Calculated properties

Formula	Symmetry	System	Method	Remark	Result
interface of Si0.90625Sn0.09375 with Ge (substrate: Si0.21875Ge0.78125(110))	-	-	HSE06 + SOC	-	conduction band lineup (Ge measured from Si0.90625Sn0.09375) 0.331 eV; valence band lineup (Si0.90625Sn0.09375 measured from Ge) -0.529 eV; calculated band gap Eg of Si0.90625Sn0.09375 0.851 eV; calculated band gap Eg of Ge 0.654 eV
Hf2Ti7C6	P1, no. 1	-	HSE06	-	calculated Eg 0.00 eV
C14H9N3O3	P21, no. 4	-	r2SCAN+rVV10 shifted to the HSE06 gap	-	n(0) 1.87; optical dielectric constant 3.51; n at 589 nm 1.95; long-wavelength Δn 0.210; double refraction for 589 nm light 0.221; Abbe number 13
TlCa2PuBr8	P2/m, no. 10	-	r2SCAN+U	-	formation energy per atom -1.95 eV per atom
B6As	R-3m	Sn on As's site	r2SCAN with HSE06 band edges	further charges may be stable	(−/0) defect level above the top of the valence band 1.27 eV; (−/0) defect level below the bottom of the conduction band 2.13 eV
Cr2RhPt9	P4/mmm, no. 123	-	r2SCAN	-	net magnetization 0.00 μB/atom
Pb3BiNiNb3O13	Cc, no. 9	temperature: 300	Boltzmann equation in r2SCAN	-	mean relative phonon linewidth at room temperature (r2SCAN) 6.1 %; r2SCAN coherence fraction κC/(κP + κC) at room temperature 74 %
potassium hexafluorogallate (K3GaF6)	Fm-3m, no. 225	-	HSE06	-	calculated lowest direct bandgap 8.30 eV; calculated Eg^SOC 8.29 eV
Cu2ZrTe2Se	C2/m, no. 12	p-type transport	HSE06 + SOC	-	(PF/τ)_max (900 K, abs(S) ≥ 100 μV/K) 17 ×10¹⁰ W/(m K² s)
Sc2PdAl3	R-3m, no. 166	-	r2SCAN	-	unscreened Drude plasma energy 4.50 eV; lowest principal unscreened plasma frequency 4.37 eV; energy of the lowest plasmon mode 15.62 eV; plasmonic figure of merit −ε′/ε″ at 633 nm 0.44; solar absorptance at zero transmittance 39 %; T_vis of a 10 nm film 33 %
Pd9AgZn2	P4/mmm, no. 123	-	r2SCAN	-	real permittivity ε′ at 633 nm -10; optical dielectric constant (imaginary part, 633 nm) 18
amorphous Ge8S50Te42	-	-	r2SCAN+rVV10	a learned potential made the glass; this method failed its lab check; its conductivities tend to be low	AF thermal conductivity at 600 K 0.142 W/(m·K)